Calculated properties

DFT (LDA) gives trigonal SnHfS2Se2 [P3m1] a cell volume V (6 atoms) of 136.5 Å³.
PET-MAD-S 1.6 (machine-learned potential) gives Mg4Ga2N [I41/amd] a cell volume V (Z = 4) of 449.6 Å³.
PET-OMAD-S (machine-learned potential) gives NbMo2B6 [R-3m] a cell volume V (hexagonal axes, 27 atoms) of 237.0 Å³.
PET-OMAD-S (machine-learned potential) gives ScAlN2 [R3m] a cell volume V (hexagonal axes) of 295.0 Å³ and a number of formula units Z of 6.
r²SCAN+rVV10 predicts that orthorhombic HoCs2F5 [Pnma] has a cell volume V of 624.3 Å³ and a number of formula units Z of 4.
PBEsol+D3 predicts that orthorhombic ZnBeSe2 [Pmn2_1] has a cell volume V of 152.1 Å³, a number of formula units Z of 2 and a volume per atom of 19.01 Å³.
LAK predicts that cubic silver [Fm-3m] has a cell volume V (4 atoms) of 77.52 Å³ and a volume per atom of 19.38 Å³.
DFT (PBEsol) predicts that cubic Ga4SbAs3 [P-43m] has a cell volume V of 195.1 Å³ and a number of formula units Z of 1.
r²SCAN+U gives Tl2Co(SO4)2·6H2O [P21/c] a cell volume V of 675.8 Å³, a number of formula units Z of 2 and a volume per atom of 10.90 Å³.
vdW-DF3-opt2 gives tetragonal CuAu7 [I4/mmm] a cell volume V of 268.9 Å³, a number of atoms in the cell of 16 and a volume per atom of 16.81 Å³.
PBE+D3(BJ) gives WMoSe3Te [Imm2] a cell volume V of 502.4 Å³ and a number of formula units Z of 4.
PET-OMat-S (machine-learned potential) gives tetragonal lead diselenide [P4_2/mnm] a cell volume V (Z = 2) of 193.1 Å³.